Calculated properties

Q: What does LDA give for CoNiSi4 in P4/nmm?
A: The conventional cell volume is 148.1 Å³ and the number of atoms in the cell is 12.

Q: What does PBEsol give for Ba3AsClBr2 in P4/mmm?
A: The volume of the unit cell is 270.9 Å³, the number of formula units Z is 1 and the volume per atom is 38.71 Å³.

Task: estimate the r2SCAN+rVV10 result for 2H-TaS<sub>2</sub> in P6<sub>3</sub>/mmc.
Answer: conventional cell volume (Z = 2) 117.0 Å³

Q: What does r2SCAN give for Ta5VPt2 in P-4m2?
A: The cell volume V (Z = 1) is 133.8 Å³.

Q: What does r2SCAN give for La<sub>2</sub>CuS<sub>4</sub> in P2<sub>1</sub>/c?
A: The unit-cell volume (28 atoms) is 621.6 Å³.

Q: What does r2SCAN give for PuZn<sub>2</sub> in P6/mmm?
A: The unit cell volume (Z = 1) is 56.14 Å³.

Q: What does PBE give for In<sub>2</sub>Ga<sub>2</sub>PSb<sub>3</sub> in Amm2?
A: The unit-cell volume is 496.2 Å³ and the number of formula units Z is 2.

Q: What does PBEsol give for ScAlN<sub>2</sub> in C2/m?
A: The unit cell volume is 157.1 Å³ and the number of formula units Z is 4.

Q: What does r2SCAN give for Ru<sub>2</sub>O<sub>2</sub>F<sub>3</sub> in C2/c?
A: The unit cell volume is 310.8 Å³ and the number of formula units Z is 4.

Task: estimate the r2SCAN+rVV10 result for orthorhombic LaTaO<sub>4</sub>.
Answer: volume of the conventional unit cell (24 atoms) 324.2 Å³

Q: What does PBE give for TaNb<sub>2</sub>N<sub>3</sub> in P-6m2?
A: The unit cell volume is 65.56 Å³ and the number of formula units Z is 1.

Q: What does PBEsol give for In<sub>2</sub>NSb in R3m?
A: The conventional cell volume (hexagonal axes) is 525.4 Å³, the number of atoms in the cell is 24 and the volume per atom is 21.89 Å³.

Task: estimate the r2SCAN result for Cd<sub>5</sub>OS<sub>4</sub> in I-4m2.
Answer: volume of the conventional unit cell 463.0 Å³, number of formula units Z 2 and volume per atom 23.15 Å³

Task: estimate the r2SCAN result for NiAl<sub>2</sub> in Fm-3m.
Answer: volume of the unit cell (Z = 4) 179.2 Å³ and volume per atom 14.94 Å³

Q: What does r2SCAN give for Mo<sub>2</sub>SiO<sub>6</sub> in P2<sub>1</sub>?
A: The unit cell volume (72 atoms) is 830.2 Å³.

Q: What does r2SCAN give for Tl<sub>4</sub>Al<sub>2</sub>SiTe<sub>2</sub>S<sub>5</sub> in P-1?
A: The conventional cell volume is 837.2 Å³, the number of atoms in the cell is 28 and the volume per atom is 29.90 Å³.